First-principles data

ordered HfS0.5Se1.5, 2D form
functional: PBE0@PBE
E_vac − E_VBM: 6.51 eV